DFT results

Q: What does r2SCAN give for orthorhombic calcium ferrate(IV) (remark: the magnetic order is undecided)?
A: The Fermi-level spin polarization magnitude is 3 %.

Q: What does r2SCAN give for Sc$_2$FeSi$_2$ in C2/m, No. 12?
A: The Fermi-level spin polarization magnitude is 0.0 %.

Task: estimate the r2SCAN+rVV10 result for UPdSb in P63/mmc.
Answer: Fermi-level spin polarization magnitude 96 %

Task: estimate the r2SCAN result for NpReB$_4$ in Cmmm, No. 65.
Answer: Fermi-level spin polarization magnitude 0.0 %

Task: estimate the r2SCAN result for FeNiAs in P$\bar{6}$2m, No. 189 (remark: the magnetic order is undecided).
Answer: Fermi-level spin polarization magnitude 17 %

Task: estimate the r2SCAN result for CuZrN2 in P63/mmc.
Answer: Fermi-level spin polarization magnitude 58 %